Calculated properties

compound; symmetry; case; measured; method; remark; result
InZr2S4; P2/m, No. 10; -; -; r²SCAN+rVV10; -; "In-site Vzz 3.47 ×10²¹ V/m²; EFG asymmetry (In) 0.78; modulus of the indium nuclear quadrupole coupling e²Qq/h 64.8 MHz; max. NQR freq. (In) 10.2 MHz"
Pd4CuAl3; P4/mmm, No. 123; -; -; r²SCAN; -; "ωp 6.78 eV; vF,rms 8.82 ×10⁵ m/s; ρλ 9.85 ×10⁻¹⁶ Ω m²; minimum plasma energy ħω_p 6.46 eV; maximum Drude plasma frequency 6.93 eV; ρλ product along the best axis 9.20 ×10⁻¹⁶ Ω m²"
RbAg2FeV2O8; P-3; -; -; r²SCAN+U; -; electron effective mass 5.30 m_0
La8Au2C; C2/m; -; -; r²SCAN; metallic, and in good metals electrons carry most of the heat; "Pugh's ratio B/G 1.86; vl 2.57 km s⁻¹; shear wave velocity 1.44 km s⁻¹; Debye velocity 1.60 km s⁻¹; Debye characteristic temperature 150 K; minimum phonon thermal conductivity 0.30 W m-1 K-1"
Zr2Si2TeS; P4mm, No. 99; -; -; r²SCAN; -; bulk elastic modulus 73 GPa
LaSF; P4/nmm; -; density 5.581 g/cm³ (tetragonal PbFCl type, X-ray density); r²SCAN; -; "energy above the convex hull 0.0 meV atom⁻¹; crystal binding energy relative to isolated atoms 6.05 eV per atom; density 5.50 g/cm^3"
wurtzite gallium antimonide; -; -; -; r²SCAN+rVV10; -; "mean onsite force constant of the gallium atoms 133 N/m; mean onsite force constant of the antimony atoms 154 N/m"
Hg2CdTe2Se; Cmc21; -; -; r²SCAN+rVV10; -; DOS at EF with SOC 0.001 per eV per atom
Zr3TiS2Se6; C2/m, No. 12; -; -; BEEF-vdW; doubtful: it includes the strain energy of another functional's geometry; enthalpy of formation -1.33 eV per atom
Ge3TeS2; P3m1; -; -; vdW-DF3-opt2; -; "density 5.02 g/cm^3; E_compound − E_competing phases 53 meV atom⁻¹"
Y-211 (Y211); -; (0 0 1)-oriented surface, top layer Ba, then O; -; r²SCAN; -; "occupied surface-state energy relative to the VBM 0.17 eV; half the trace of the surface stress tensor (tensile positive) 0.4 N/m"
BaSrAu3; Cmcm; -; -; r²SCAN; -; "second-order elastic constant C44 18.8 GPa; second-order elastic constant C55 26.3 GPa; second-order elastic constant C66 16.8 GPa"
BaSi7N10; Pc, No. 7; -; -; r²SCAN; signs depend on the cell's orientation; "piezoelectric coefficient e31 -0.07 C/m2; piezoelectric coefficient e32 0.23 C/m2; piezoelectric coefficient e33 0.12 C/m2; piezoelectric coefficient e35 -0.15 C/m2"
BaSrAuGeSi2; Fmmm, No. 69; -; -; r²SCAN; -; atomic volume 25.5 A^3/atom
Ti6SiN4; Cmcm, No. 63; -; -; HSE; -; theoretical Eg 0.00 eV
Ni3P; I-4; -; -; r²SCAN; -; "elastic compliance sum S11 + S12 at 0 K 4.10 1/TPa; s13(0 K) -2.53 1/TPa; s33(0 K) 6.58 1/TPa"